Task: estimate the MACE-MPA-0 (machine-learned potential) result for indium lithium sulfide (InLiS) [P4/mmm, tetragonal].
Answer: unit cell volume 67.84 Å³, number of atoms in the cell 3 and volume per atom 22.61 Å³